{"formula": "AgSbSe2", "sg": "Fd-3m", "xc": "HSE06 hybrid DFT", "theoretical direct gap Eg^dir [eV]": 1.33}
{"formula": "MgNaGe", "sg": "P4/nmm", "xc": "r2SCAN meta-GGA", "theoretical energy gap [eV]": 0.00}